{"formula": "AlIO", "sg": "Pca2_1", "xc": "optB86b-vdW", "crystallographic density Dx [g cm⁻³]": 4.13, "signed distance to the hull of all other phases (positive above) [meV/atom]": 75}
{"formula": "Ag2BaBi2", "sg": "I4/mmm", "xc": "r2SCAN", "crystallographic density Dx [g cm⁻³]": 8.62, "signed distance to the hull of all other phases (positive above) [meV/atom]": 20, "cohesive energy per atom [eV per atom]": 2.93, "density of states at the Fermi energy [per eV per atom]": 0.26}
{"formula": "FMgO5PTi", "sg": "P2_12_12_1", "xc": "PBEsol", "crystallographic density Dx [g cm⁻³]": 3.48}
{"formula": "Cl2Cr2O", "sg": "Fddd", "xc": "r²SCAN+U", "crystallographic density Dx [g cm⁻³]": 3.36, "signed distance to the hull of all other phases (positive above) [meV/atom]": 51}
{"formula": "Br2Cl2CrRb2", "sg": "Cmce", "xc": "r²SCAN+U", "crystallographic density Dx [g cm⁻³]": 3.43, "signed distance to the hull of all other phases (positive above) [meV/atom]": -15}
{"formula": "CsLa2NbO10Ti2", "sg": "P4/mmm", "xc": "PBE", "crystallographic density Dx [g cm⁻³]": 5.18, "signed distance to the hull of all other phases (positive above) [meV/atom]": 50, "cohesive energy per atom [eV per atom]": 6.65}
{"formula": "GdMgAu", "sg": "P-62m", "xc": "PBE", "crystallographic density Dx [g cm⁻³]": 8.90, "signed distance to the hull of all other phases (positive above) [meV/atom]": -90, "cohesive energy per atom [eV per atom]": 3.43, "density of states at the Fermi energy [per eV per atom]": 0.86}
{"formula": "AlCu", "sg": "P-6m2", "lab value": "AlCu (body-centered orthorhombic): density 5.13 g/cm³", "xc": "PBEsol", "crystallographic density Dx [g cm⁻³]": 5.679, "average nearest-neighbor distance [Å]": 2.565, "length of lattice vector a [Å]": 2.756, "lattice constant c [Å]": 4.023, "mean distance between the copper site and the 12 closest atoms [Å]": 2.661}
{"formula": "ReTc2Ti", "sg": "I4/mmm", "xc": "r2SCAN", "crystallographic density Dx [g cm⁻³]": 12.22, "signed distance to the hull of all other phases (positive above) [meV/atom]": 30, "cohesive energy per atom [eV per atom]": 6.51, "density of states at the Fermi energy [per eV per atom]": 0.72}
{"formula": "AuRbZn2", "sg": "R-3m", "xc": "LDA", "crystallographic density Dx [g cm⁻³]": 6.78, "density of states at the Fermi energy [per eV per atom]": 0.30}
{"formula": "As4Au2K", "sg": "Fddd", "case": "NM calculation", "xc": "r2SCAN", "crystallographic density Dx [g cm⁻³]": 6.37, "cohesive energy per atom [eV per atom]": 2.92, "density of states at the Fermi energy [per eV per atom]": 0.234}
{"formula": "AuCuO2", "sg": "P2_1/c", "xc": "r2SCAN", "crystallographic density Dx [g cm⁻³]": 9.98, "signed distance to the hull of all other phases (positive above) [meV/atom]": 105, "cohesive energy per atom [eV per atom]": 3.63, "density of states at the Fermi energy [per eV per atom]": 0.28}
{"formula": "Cs2BiBr5", "sg": "Pnma", "xc": "r²SCAN+rVV10", "crystallographic density Dx [g cm⁻³]": 4.91, "signed distance to the hull of all other phases (positive above) [meV/atom]": 25, "cohesive energy per atom [eV per atom]": 2.93}
{"formula": "NSc3Si", "sg": "Pm-3m", "xc": "r2SCAN", "crystallographic density Dx [g cm⁻³]": 3.62, "signed distance to the hull of all other phases (positive above) [meV/atom]": 72, "cohesive energy per atom [eV per atom]": 5.54, "density of states at the Fermi energy [per eV per atom]": 0.54}
{"formula": "GdH5Y2", "sg": "I-4m2", "xc": "r2SCAN", "crystallographic density Dx [g cm⁻³]": 5.26, "signed distance to the hull of all other phases (positive above) [meV/atom]": 36, "cohesive energy per atom [eV per atom]": 3.69, "density of states at the Fermi energy [per eV per atom]": 0.28}
{"formula": "tetragonal BCr", "lab value": "density 6200 kg/m³, or 6.2 g/cm³ (tetragonal)", "xc": "r2SCAN", "crystallographic density Dx [g cm⁻³]": 6.33, "signed distance to the hull of all other phases (positive above) [meV/atom]": -66, "cohesive energy per atom [eV per atom]": 5.26, "density of states at the Fermi energy [per eV per atom]": 0.47}